Computed values

Q: What does PBEsol on HSE06 bands give for electrons in tetragonal BaO2 (I4/mmm)?
A: The drift mobility at 300 K is 28 cm²/(V s), the weighted mobility at 300 K is 14 cm²/(V s), the diffusion coefficient at 300 K is 0.72 cm²/s, the momentum relaxation time at 300 K is 8.8 fs, the acoustic branches share of resistance to nearest 5 percent is 5 and the conductivity mass at 300 K is 0.56 m_e.

Task: estimate the PBEsol on HSE06 bands result for conduction electrons in zircon-type scandium orthovanadate (I41/amd).
Answer: drift mobility at 300 K 30 cm²/(V s), weighted mobility at 300 K 34 cm²/(V s), diffusion coefficient at 300 K 0.78 cm²/s, momentum relaxation time at 300 K 19 fs, acoustic branches share of resistance to nearest 5 percent 0.00 and conductivity mass at 300 K 1.1 m_e

Q: What does PBEsol on HSE06 bands + spin-orbit coupling give for holes in InAlN2 (Pmc21)?
A: The drift mobility at 300 K (a) is 94 cm²/(V s), the drift mobility at 300 K (b) is 17 cm²/(V s) and the drift mobility at 300 K (c) is 17 cm²/(V s).